{"formula": "Ti2Mn2CoRhSi2", "sg": "P-4m2", "xc": "DFT-r2SCAN", "ΔE_hull [meV per atom]": 83, "E_coh [eV/atom]": 5.04, "volumetric mass density [g/cm3]": 7.32}